With r2SCAN+rVV10, we obtain for Ba1 P1 Zr1 in P4/nmm, #129 a single-layer thickness (outermost atoms, center to center) of 6.32 angstrom, a relaxation strain of the exfoliated layer of -0.6 %, a bulk layer spacing d of 10.64 angstrom and a shortest interlayer contact of 5.15 angstrom.

Calculations on GeAs2 in Pbam with r2SCAN+rVV10 yield a single-layer thickness (outermost atoms, center to center) of 6.00 angstrom, a bulk layer spacing d of 7.50 angstrom and a shortest interlayer contact of 3.27 angstrom.

Calculations on Pt3 Rh1 Te8 in C2/m, #12 with r2SCAN+rVV10 yield a single-layer thickness (outermost atoms, center to center) of 2.89 angstrom, a relaxation strain of the exfoliated layer of -3.1 %, a bulk layer spacing d of 5.31 angstrom and a shortest interlayer contact of 3.47 angstrom.

Calculations on Ba2 Ge1 Ni2 in R3̄m, #166 with r2SCAN+rVV10 yield a single-layer thickness (outermost atoms, center to center) of 5.11 angstrom, a relaxation strain of the exfoliated layer of 0.5 %, a bulk layer spacing d of 9.20 angstrom and a shortest interlayer contact of 3.99 angstrom.

Calculations on MnTeSe4 in C2/m with r2SCAN+rVV10 yield a single-layer thickness (outermost atoms, center to center) of 3.15 angstrom, a bulk layer spacing d of 5.98 angstrom and a shortest interlayer contact of 3.65 angstrom.

Calculations on Nb1 S4 Sc1 in C2/m, #12 with r2SCAN+rVV10 yield a single-layer thickness (outermost atoms, center to center) of 2.87 angstrom, a relaxation strain of the exfoliated layer of 0.0 %, a bulk layer spacing d of 5.75 angstrom and a shortest interlayer contact of 3.51 angstrom.